Calculations on rhombohedral La$_2$InFeO$_6$ (R$\bar{3}$) with CAM-B3LYP (remark: not the ground state) yield a unit cell volume (hexagonal axes) of 394.5 Å³ and a number of atoms in the cell of 30. With rVV10, we obtain for trigonal Zr$_5$SSe$_9$ (P3m1) a unit cell volume of 386.2 Å³ and a number of formula units Z of 1. With DFT (PBEsol), we obtain for InAlW2O8 (P-3m1) a unit cell volume of 194.6 Å³, a number of formula units Z of 1 and a volume per atom of 16.22 Å³. With r2SCAN meta-GGA, we obtain for tetragonal BaMoO$_4$ (I4$_1$/amd) a unit cell volume (24 atoms) of 458.7 Å³. Calculations on YSb3Se6 (P21/m) with r2SCAN+rVV10 yield a unit cell volume (Z = 2) of 571.0 Å³. Calculations on ZrO2 (C2/m) with PET-OMAD-S (machine-learned potential) yield a unit cell volume of 264.7 Å³ and a number of atoms in the cell of 18. With r2SCAN meta-GGA, we obtain for cubic Ca$_4$ScV$_3$O$_{12}$ (Ia$\bar{3}$) a unit cell volume (160 atoms) of 2043 Å³. Calculations on rhombohedral Li$_2$HgSi$_2$O$_6$ (R$\bar{3}$) with DFT (PBE) yield a unit cell volume (hexagonal axes) of 442.2 Å³ and a number of atoms in the cell of 33. With r2SCAN meta-GGA, we obtain for orthorhombic Sr$_3$Au$_3$Zn$_2$ (Cmcm) a unit cell volume of 809.9 Å³ and a number of formula units Z of 4. With DFT (PBEsol), we obtain for Co2PtSi2 (P4/mbm) a unit cell volume of 115.8 Å³ and a number of formula units Z of 2. Calculations on LaNd2Ir (Pnma) with r2SCAN meta-GGA yield a unit cell volume of 490.1 Å³ and a number of atoms in the cell of 16. With SevenNet-0 (machine-learned potential), we obtain for monoclinic Li$_2$TlRhO$_4$ (P2/m) a unit cell volume (8 atoms) of 88.00 Å³ and a volume per atom of 11.00 Å³. Calculations on In2SeS (C2/m) with PET-OMat-S+D3(BJ) (machine-learned potential) yield a unit cell volume of 445.9 Å³ and a number of atoms in the cell of 16. With DFT (PBEsol), we obtain for cubic Cs$_2$O (Fm$\bar{3}$m) a unit cell volume (Z = 4) of 354.9 Å³. Calculations on Rb2NaLiCa4I12 (P21/c) with r2SCAN+rVV10 yield a unit cell volume of 3185 Å³ and a number of formula units Z of 4. Calculations on monoclinic CsHSe (P2$_1$/m) with DFT (PBEsol) yield a unit cell volume of 194.5 Å³, a number of atoms in the cell of 6 and a volume per atom of 32.41 Å³. With r2SCAN+D3(BJ)-ATM, we obtain for tetragonal AgAl$_3$As$_2$Se$_2$ (P$\bar{4}$m2) a unit cell volume of 188.1 Å³, a number of atoms in the cell of 8 and a volume per atom of 23.52 Å³. With DFT (PBEsol), we obtain for rhombohedral ZnGeN$_2$ (R3m) a unit cell volume (hexagonal axes, 12 atoms) of 138.3 Å³. Calculations on tetragonal V$_3$S$_2$ (I4/mmm) with r2SCAN+D3(BJ) yield a unit cell volume (Z = 2) of 142.7 Å³ and a volume per atom of 14.27 Å³. Calculations on orthorhombic Ca$_3$Au$_4$Ga$_7$ (Immm) with r2SCAN meta-GGA yield a unit cell volume (Z = 2) of 546.0 Å³ and a volume per atom of 19.50 Å³. With r2SCAN+rVV10, we obtain for C16H18NO3P (P-1) a unit cell volume (78 atoms) of 702.8 Å³ and a volume per atom of 9.010 Å³. Calculations on Cu5Sn (C2/m) with DFT (PBEsol) yield a unit cell volume of 155.6 Å³, a number of formula units Z of 2 and a volume per atom of 12.97 Å³. Calculations on delta-K$_3$AlF$_6$ with r2SCAN+rVV10 yield a unit cell volume of 612.8 Å³ and a number of atoms in the cell of 40. With r2SCAN+rVV10, we obtain for monoclinic Sc$_2$GeTe$_4$ (C2/m) a unit cell volume of 412.6 Å³ and a number of atoms in the cell of 14.